1. TiP2H8Br6 (P-3m1): HSE06 calculated energy band gap 2.8 eV
2. Pb4SSeTe2 (C2): HLE16 effective mass of electrons 0.36 m_e
3. L12 ThRh₃(111)/foordite SnNb₂O₆(100) stack: r2SCAN+rVV10 (remark: this method failed a lab check: work of separation) ideal work of separation (W_sep) 2.08 J/m^2
4. FeNiIr2 (I4/mmm): r2SCAN E_form -0.1 eV/atom
5. chalcopyrite AlLiTe₂, Si substitutional on Al, in the growth regime where the defect forms most readily: r2SCAN+rVV10 with HSE06 band edges ΔE_f(q = +1) with the Fermi energy at the VBM -0.64 eV, ΔE_f(q = 0) with the Fermi energy at the VBM 1.25 eV, ΔE_f(q = -1) with the Fermi energy at the VBM 3.33 eV, ΔE_f(q = -2) with the Fermi energy at the VBM 6.64 eV, ΔE_f(q = -3) with the Fermi energy at the VBM 10.09 eV
6. monoclinic IrP₂S₇Tl (C2, #5): r2SCAN calculated energy band gap 1.8 eV
7. 27R-CSi, P substitutional on C, at (0, 0, 0.25) on Wyckoff site 3a, growth optimized to form this defect: r2SCAN with HSE06 band edges defect formation energy with E_F halfway between the VBM and CBM 1.53 eV
8. monoclinic CuS₂Se₃Y₆ (C2/m, #12): r2SCAN incompressibility 77 GPa
9. monoclinic AgCuHgSe₂SnTe₂ (C2, #5), biaxial ε_∥ = +0.8%, (010) plane: r2SCAN unit-cell edge length a 8.816 Å, b 11.91 Å, length of lattice vector c 6.241 Å, density 6.406 g/cc, average nearest-neighbor distance 2.556 Å, shortest Sn–neighbor distance in the first coordination shell 2.607 Å
10. beta-Li2TiO3 (C2/c): r2SCAN net magnetization 0.0 Bohr magnetons per atom
11. orthorhombic SiS2 (Ibam): r2SCAN+rVV10 and r2SCAN frequency of the strongest IR mode 467 cm^-1, IR intensity of the most intense mode 904 km/mol, summed IR intensity ΣI_IR 1144 km/mol, highest polar LO phonon frequency 605 cm^-1
12. Al7NAs6 (R3): PBEsol E_form -0.5 eV/atom
13. LiMgH3 (R3c), +1.5% shear strain between [11-20] and [1-100]: r2SCAN lowest zone-center optical phonon frequency (negative if imaginary) 202.5 cm^-1, ⟨ε_∞⟩ 3.605, zero-frequency electronic refractive index (directional average) 1.899
14. monoclinic F₇SnY (P2₁, #4): r2SCAN nearest-neighbour Sn–F distance 1.96 Å, nearest-neighbour Y–F distance 2.16 Å
15. MgZn3O4 (Pmn21), carriers: holes: HSE06 with spin-orbit coupling where it matters, at 300 K valence-band DOS effective mass m_d* from HSE06 3.55 m_e
16. monoclinic C₁₉H₁₆O₂ (P2₁, #4): r2SCAN+rVV10 energy above the convex hull 213 meV/atom, cohesive energy per atom 5.19 eV/atom, density 1.32 g/cc
17. tetragonal GeMn₂Zn (P4/mmm, #123): r2SCAN E_form -0.1 eV/atom
18. triclinic Cl₄ReTl (P-1, #2): r2SCAN+rVV10 band center ε_3p − E_VBM of occupied Cl states -3.16 eV
19. rhombohedral Li₈O₆Tc (R-3, #148): r2SCAN Tc 4d orbital occupancy per atom 4.8, band center ε_4d − E_VBM of occupied Tc states -3.33 eV, O 2p orbital occupancy per atom 5.3, band center ε_2p − E_VBM of occupied O states -3.30 eV
20. trigonal N₃Sc₂Zr (P-3m1, #164): HSE06 (remark: doubtful: it includes the strain energy of another functional's geometry) E_form -2.0 eV/atom
21. hexagonal Cs₆S₄Sc (P6₃mc, #186): r2SCAN+rVV10 electron population outside the atomic regions per formula unit 0.17
22. orthorhombic Au₅Ge₂La (Immm, #71): r2SCAN magnitude of C_Q(Ge) 24.7 MHz, highest NQR transition frequency for Ge 3.93 MHz
23. hexagonal Ba₇Cl₂H₁₂ (P-6, #174): r2SCAN hole effective mass in the ab plane 35 m_e, hole eff. mass (c direction) 1.3 m_e
24. trigonal Cl₂HNa₃ (P-3m1, #164): HSE06+BSE E_B of the lowest-lying direct exciton 1.492 eV, first bright exciton energy E_X 4.080 eV, n(589 nm) with excitonic effects 1.861